{"formula": "Li4WO5", "sg": "P-1", "case": "vanadium dopant on a lithium site, Wyckoff 2i, x = 0.07, y = 0.19, z = 0.7, growth conditions giving the defect its lowest formation energy", "xc": "r2SCAN with HSE06 band edges", "remark": "further charges may be stable", "ΔE_f(q = +4) with the Fermi energy at the VBM [eV]": -11.11, "ΔE_f(q = +3) with the Fermi energy at the VBM [eV]": -8.97, "ΔE_f(q = +2) with the Fermi energy at the VBM [eV]": -6.47, "ΔE_f(q = +1) with the Fermi energy at the VBM [eV]": -3.08, "ΔE_f(q = 0) with the Fermi energy at the VBM [eV]": 1.02, "ΔE_f(q = -1) with the Fermi energy at the VBM [eV]": 5.08}